Calculations on Nb₂GaSb₃ (space group P4̄m2, tetragonal) with r²SCAN yield a softest optical mode frequency at q = 0 (negative if unstable) of 90.54 cm^-1.
With r²SCAN, we obtain for PdPtIn₂ (space group P4/mmm, tetragonal) an average volume per atom of 17.6 Å³ per atom.
With PBE0, we obtain for Si on Hf's site next to a vacancy of Zr in HfZrO4 (space group Pc) (an ordered alloy) (remark: Si_Hf–v_Zr(0) can rearrange into a lower defect; the host may rearrange around Si_Hf–v_Zr(0); Si_Hf–v_Zr can rearrange into a lower defect; v_Zr(0) can rearrange into a lower defect; the host may rearrange around v_Zr(0); v_Zr can rearrange into a lower defect) an E_b for (Si_{Hf}-V_{Zr})× formed from Si_{Hf}× + V_{Zr}× (> 0 is attractive) of 0.77 eV.
With an optimally tuned hybrid (PBE-based), we obtain for BeGa₂SiN₄ (space group Pc, monoclinic) a tuned short-range Fock exchange fraction α of 26.6 % and a mean-square spread of the Wannier orbital chosen for optimal tuning of 1.39 Å².
Calculations on Pd₃In (space group Pm3̄m, cubic) (-1.5% biaxial strain in the (111) plane) with r²SCAN yield an electronic DOS in a window of about ±0.2 eV centered on the Fermi energy of 0.717 states/eV per atom, a Fermi-surface average of v_F of 3.929 10⁵ m/s, an elastic strain energy of 6.400 meV/atom and a direction-averaged in-plane stress σ_ip (positive for tension) of -4.435 GPa.
Calculations on ScRhAu2 (space group I4/mmm) with r²SCAN yield an average Bader volume per Sc atom of 9.9 Å^3, an average Bader volume per Rh atom of 18.1 Å^3 and an average Bader volume per Au atom of 19.3 Å^3.
With HSE06, we obtain for interfacial In on Si lattice sites at the Al(001)/Si(001) contact (1.69×10¹⁴ per cm²) (remark: another sort of site lies lower; the contact is strongly strained; a lone dopant may differ; an idealized interface; the same calculation in r2SCAN failed its lab check) a relative energy E_rel on an interior Si lattice site (main interface site taken as zero) of 1.19 eV, an energy for Si-site substitution in the third atomic layer of Si with respect to the main interfacial site of 0.82 eV, a site energy w.r.t. the main interface site (substitutional, 1st Si atomic layer) of 0.00 eV and a site energy w.r.t. the main interface site (substitutional, 1st Al atomic layer) of -0.34 eV.
With r²SCAN, we obtain for ScNi3Zn2 (space group P6/mmm) an intraband plasma frequency of 4.41 eV, an rms Fermi velocity ⟨v_F²⟩^(1/2) of 4.20 ×10⁵ m/s, a ρλ of 11.6 ×10⁻¹⁶ Ω m², a minimum plasma energy ħω_p of 3.22 eV, a ħω_p (max) of 6.13 eV and a product of resistivity and electron mean free path along the most favourable axis of 6.99 ×10⁻¹⁶ Ω m².
With HSE06, we obtain for a random alloy of GdTi0.75Mn0.25O3 (space group Pnma) a theoretical energy band gap of 1.63 eV.
With r²SCAN, we obtain for La6C2NS3 (space group C2/m) a La 5d contribution to N(E_F) in states per eV per La atom of 0.31, a La 4f contribution to N(E_F) in states per eV per La atom of 0.032, a C 2p contribution to N(E_F) in states per eV per C atom of 0.069, a N 2p contribution to N(E_F) in states per eV per N atom of 0.027 and a S 3p contribution to N(E_F) in states per eV per S atom of 0.033.
Calculations on MnAu₇ (space group Fm3̄m, cubic) with r²SCAN yield a d ln μ/d ln V of the magnetic moment μ of 0.24 and a bulk modulus B of 145 GPa.
With HSE06 + SOC, we obtain for hole carriers in ZnSnSbAs (space group Cc, monoclinic) a largest ratio of power factor to scattering time at room temperature of 4.5 ×10¹⁰ W/(m K² s), a largest ratio of power factor to scattering time at 600 K of 17 ×10¹⁰ W/(m K² s) and a largest ratio of power factor to scattering time at 900 K of 36 ×10¹⁰ W/(m K² s).
With r2SCAN+rVV10, we obtain for the (101) surface plane of Ba₃In₂P₄ (space group C2/c, monoclinic) (top layer In, then P) a mean of the two principal surface stresses (tension positive) of 0.3 N/m.
Calculations on Hf₆ON₂ (space group P3̄1m, trigonal) with r²SCAN yield an average volume per atom of 15.3 Å³ per atom.
With HSE06, we obtain for TiMoGe2Si2 (space group Amm2) (+2% uniaxial strain along [001], other dimensions held) a theoretical energy band gap of 0.00 eV.
Calculations on GaTeSe₂ (space group P1, triclinic) with r2SCAN + SOC yield a spin-orbit-induced spin splitting in the valence band of 92 meV and a spin-splitting energy ΔE (CB) of 83 meV.
With r²SCAN, we obtain for the (301) surface plane of Sc₅Si₂S₃ (space group C2/m, monoclinic) a vacuum work function of 3.68 eV.
Calculations on the (101̄1) surface plane of Mn₃Fe₂Si₃ (space group P6₃/mcm, hexagonal) (top layer Mn, then FeSi) with r²SCAN yield a shift of the outer Mn atoms toward the vacuum, relative to the slab midplane of -0.10 angstrom.
With r²SCAN, we obtain for the (110) surface plane of TiRu₂Ni₃Al₄ (space group P4mm, tetragonal) (8.4 Å film) an average nearest-neighbor distance of 2.470 angstrom, a slab thickness d between the centres of the outermost atoms of 6.640 angstrom and a shortest interatomic contact of 2.360 angstrom.
With r2SCAN with HSE06 band edges, we obtain for H in an interstitial position in Sr₂P₂S₆ (space group P2₁/c, monoclinic) (in the growth that favours it most) a defect formation energy with E_F halfway between the VBM and CBM of 1.80 eV.
Calculations on C₁₅H₁₄N₂O₄ (space group C2/c, monoclinic) with r²SCAN yield a r2SCAN band gap before spin-orbit correction of 3.49 eV.
Calculations on Ti₄CoAg (space group P4/mmm, tetragonal) with r²SCAN yield a shear modulus μ of 64.8 GPa, a Young's modulus of 167 GPa, a transverse contraction ratio of 0.29, a D_calc of 6.29 g/cc, a bulk modulus B of 129 GPa and an elastic anisotropy index Aᵁ of 0.64.
With r2SCAN+rVV10 shifted to the HSE06 gap, we obtain for C₉H₈AgN₅O₃S₂ (space group P2₁, monoclinic) a real part of the refractive index at 589 nm with the electric field 16° off the a axis of 1.74, a refractive index for 589 nm light polarised parallel to the b-axis of 1.97 and a refractive index (589 nm, 32° from c) of 2.06.
Calculations on HfCoCuAl (space group P-3m1) with r²SCAN yield a d ln μ/d ln V of the magnetic moment μ of 4.01 and a bulk modulus B of 141 GPa.
Calculations on RaLa2Cr2TiO9 (space group Cmmm) with r2SCAN+U yield a main component V_zz of the EFG tensor at Ra of -11.3 ×10²¹ V/m², a (V_xx − V_yy)/V_zz at the Ra site of 0.40, a main component V_zz of the EFG tensor at La of 4.30 ×10²¹ V/m², a (V_xx − V_yy)/V_zz at the La site of 0.61, an unsigned quadrupole coupling constant (QCC) of La of 21.4 MHz and a highest NQR transition frequency for La of 4.41 MHz.
Calculations on ScAlO₃ (100) on top of trigonal SiO₂ (101̄1), coincidence cell 2 with r2SCAN+rVV10 with HSE06 band edges yield a valence band offset E_v(ScAlO₃) − E_v(SiO₂) of 0.608 eV and a conduction band offset E_c(ScAlO₃) − E_c(SiO₂) of -0.720 eV.
With r2SCAN shifted to the HSE06 gap, we obtain for Sr₂AmSbO₆ (space group P2₁/c, monoclinic) a threshold energy for direct absorption of 1 per micrometer of 3.08 eV, a theoretical absorption onset relative to the band gap of 0.07 eV, a threshold energy for direct absorption of 10 per micrometer of 3.15 eV, an α at 589 nm (direct transitions only) of 0.00 per μm and a η_max of an ideal 0.5 μm thick solar cell (direct transitions only) of 3.0 %.
With r²SCAN, we obtain for La₅Ga₂Sb (space group I4/mcm, tetragonal) a theoretical band gap including spin-orbit coupling of 0.00 eV.
With r2SCAN+rVV10, we obtain for BaZrN₂ (001)/Ca₃SnO (100) a work of separation of 1.11 J m⁻², a minimum atom–atom distance between film and substrate of 2.31 angstrom and an interfacial dipole energy of -1.14 eV.
With PET-OMat-S (machine-learned potential), we obtain for GaAl₄As₄Sb (space group I4̄m2, tetragonal) a formation energy of -0.37 eV/atom.
With r²SCAN, we obtain for uranium diboride (space group P6/mmm, hexagonal) a main component V_zz of the EFG tensor at B of 0.43 ×10²¹ V/m², a (V_xx − V_yy)/V_zz at the B site of 0.00, an unsigned quadrupole coupling constant (QCC) of B of 0.426 MHz and a highest NQR transition frequency for B of 0.213 MHz.
With r²SCAN, we obtain for SrNiZn₃ (space group Pm3̄m, cubic) an ε_1 at 633 nm of 8.1 and an imaginary permittivity ε″ at 633 nm of 13.